formula, space group, method, result
Al6P5Sb, P3m1, TPSS, unit cell volume 264.6 Å³; number of formula units Z 1; volume per atom 22.05 Å³
Heusler ErPd2In, -, DFT (r2SCAN), unit cell volume (Z = 4) 301.0 Å³
RuAsTe, P21/c, r²SCAN+rVV10, unit-cell volume 236.6 Å³; number of atoms in the cell 12
GaCl2I, P-1, HSE06+D3, unit cell volume 276.8 Å³; number of formula units Z 2